DFT results

When Sn7Si3 (R3m) is calculated with GFN1-xTB (tight binding), the unit cell volume (hexagonal axes) is 901.8 Å³ and the number of formula units Z is 3.
We ran MS-PBEl on SnNi2Sb (R-3m) and found that its volume of the unit cell (hexagonal axes, Z = 3) is 209.0 Å³ and its volume per atom is 17.42 Å³.